Crystal & Space group & System & Theory & Seebeck coefficient with 10¹⁹ electrons per cm³ at 600 K by AMSET [μV/K] \\
\hline
pyrite-type MgTe2 & Pa-3 & temperature: 600, bands: hse06, carriers: electrons, doping: 19 & AMSET without the carriers' screening of phonons (r2SCAN's bands fitted to HSE06's, with spin-orbit coupling) & -394 \\